DFT results

[hybrid DFT (HSE06)] ordered Hf0.75Ti0.25RhSi (#8) (remark: doubtful: it includes the strain energy of another functional's geometry): formation energy = -1.2 eV/atom
[r2SCAN+rVV10] In8As7P (F-43m), (100) surface, ending in half a plane of In over As3P, from the bulk band edges: surface ionization energy = 4.8 eV
[DFT (r2SCAN)] GaAl5P5As (#8), at p = 2 GPa: lowest optical phonon at the zone centre (negative if imaginary) = 86.77 cm⁻¹, mean electronic relative permittivity = 7.775, long-wavelength refractive index (mean over directions) = 2.788
[DFT (r2SCAN)] VAu2 (#71): density = 14.76 g/cm³, energy above competing phases = -36 meV/atom, cohesive energy = 4.01 eV/atom, states at Fermi level = 0.44 per eV per atom
[r2SCAN with HSE06 band edges] Mg3TeO6 (#148), Mn substitutional on Mg: unpaired electrons (charge +2) = 3, unpaired electrons (charge +1) = 4, unpaired electrons (charge 0) = 5
[DFT (r2SCAN)] Sr2CaAl2P4 (C2/m): rms displacement along one axis at 298 K (Sr) = 0.104 Å, rms displacement along one axis at 298 K (Ca) = 0.093 Å, rms displacement along one axis at 298 K (Al) = 0.089 Å, rms displacement along one axis at 298 K (P) = 0.089 Å
[DFT-PBEsol] YRhCoP2 (I-4m2) (remark: not the ground state): formation energy = -1.1 eV/atom
[DFT (r2SCAN)] Y4NS3 (#65): bulk modulus = 106 GPa
[DFT (r2SCAN)] Sc3MgZn8 (#156): bulk modulus = 88 GPa
[r2SCAN+rVV10] GaZr4Se8 (#166): states at the Fermi level per eV per atom of its element (Ga 4s) = 0.097, states at the Fermi level per eV per atom of its element (Ga 4p) = 0.014, states at the Fermi level per eV per atom of its element (Zr 4d) = 0.80, states at the Fermi level per eV per atom of its element (Se 4p) = 0.096
[r2SCAN+rVV10] Rb2YbMgAs2 (P-4m2): electron mass (in the ab plane) = 0.47 m_e, electron mass (along c) = 0.59 m_e
[DFT (r2SCAN)] ordered Hg0.25Zn0.75O (#31): rms displacement along one axis at 0 K (Hg) = 0.040 Å, rms displacement along one axis at 0 K (Zn) = 0.044 Å, rms displacement along one axis at 0 K (O) = 0.056 Å
[r2SCAN shifted to the HSE06 gap] MgTiSiO5 (#9): refractive index at long wavelengths = 1.90, electronic permittivity = 3.59, refractive index at 589 nm = 1.94, birefringence at long wavelengths = 0.109, birefringence at 589 nm = 0.130, Abbe number = 27
[r2SCAN+rVV10] Rb2SmInI6 (R3) (remark: 4f levels left out): energy above hull = 61 meV/atom, density = 4.23 g/cm³
[r2SCAN+U shifted to the HSE06 gap] Li3Ti2V2O8 (#12): calculated onset above band gap = 0.29 eV, onset of direct absorption at 10 per μm = 1.69 eV, direct absorption at 589 nm = 30 per μm, efficiency of an ideal solar cell 0.5 μm thick by direct absorption = 22.7 %
[r2SCAN+rVV10] VSb2Se4 (C2/m): isochoric specific heat at 298 K = 0.275 J/(g K)